Computed values

| formula | space group | case | method | remark | result |
|---|---|---|---|---|---|
| Mg2Si5N8 (11-1) surface | Cc | - | r²SCAN | may be polar | E_surf 2.40 J m-2 |
| SrTiO3 (strontium titanium oxide) | P2_1/m | - | r²SCAN | - | Fröhlich binding energy for holes 313 meV; Fröhlich binding energy for electrons 435 meV |
| MoWFe6 | C2/m | SL with (m, n) = (2, 2) | PBEsol | - | formation energy from the elements 0.06 eV per atom |
| Ca6ZrSe8 | Fm-3m | - | r2SCAN+rVV10 and r2SCAN | - | average longitudinal optical (LO) phonon energy 32 meV |